First-principles data

[r2SCAN] HfPdPtAl [F-43m]: formation energy from the elements = -0.99 eV per atom
[PBEsol] tetragonal Cs2PoBr5Cl [I4mm, #107]: formation energy from the elements = -1.34 eV per atom
[r2SCAN] monoclinic Rb2ReO2F4 [C2/m, #12]: formation energy from the elements = -2.52 eV per atom
[r²SCAN+rVV10] orthorhombic Eu2CdAs2 [Cmc21, #36]: formation energy from the elements = -1.16 eV per atom
[PBEsol] orthorhombic Al2PAs [Pmn21, #31]: formation energy from the elements = -0.50 eV per atom
[r²SCAN+rVV10] tetragonal MgBeS2 [I-42d, #122]: formation energy from the elements = -1.39 eV per atom
[r2SCAN] orthorhombic Cr2NiPd6 [Fmmm, #69]: formation energy from the elements = -0.11 eV per atom
[rMS-RPBEl] Mg2CdHgZnTe5 [Cm] (remark: doubtful: it includes the strain energy of another functional's geometry): formation energy from the elements = -0.57 eV per atom